Compound; Symmetry; Method; Figure of merit zT at 900 K and optimal electron doping, with κ_l scaled from its 300 K value
rhombohedral ordered Mg₀.₅Zn₀.₅Te₀.₅Se₀.₅; #160; derived from AMSET without the carriers' screening of phonons (r²SCAN's bands fitted to HSE06's, with spin-orbit coupling), and from the phonons' Boltzmann equation (r²SCAN); 0.113